## BeSrGeO4(001) slab (Cc, monoclinic)
r2SCAN meta-GGA results
remark: may be polar
surface energy: 1.3 J/m²

## iodosyl trifluoride(011) slab (P212121, orthorhombic), F termination above F and F
r2SCAN+rVV10 results
surface energy: 0.2 J/m²

## tungsten carbide W26C27 (P-6m2, hexagonal), (20-21)-oriented surface
r2SCAN meta-GGA results
surface energy: 3.5 J/m²

## NaIn5Te8 (I-4m2), (114) surface
r2SCAN+rVV10 results
remark: perhaps lowered by a distortion
surface energy: 0.3 J/m²